First-principles data

Crystal, Symmetry, Theory, Result
HO₂Sc, Pmn2₁, PBEsol, conventional cell volume (8 atoms) 74.37 Å³
Cs2ZnSn3Se8, P212121, LDA, conventional cell volume 1673 Å³; number of formula units Z 4; volume per atom 29.88 Å³